With LAK, we obtain for FeB-type TiB a magnetic moment of 0.00 μB/atom.

With r2SCAN+rVV10, we obtain for Ge₂Te₃ [C2] a magnetic moment of 0.00 μB/atom.

With r2SCAN+U, we obtain for TlFeO(CO₃) [P6̄2m] a magnetic moment of 0.00 μB/atom.

Calculations on ThFe₂SiC [Cmcm] with r²SCAN yield a magnetic moment of 0.00 μB/atom.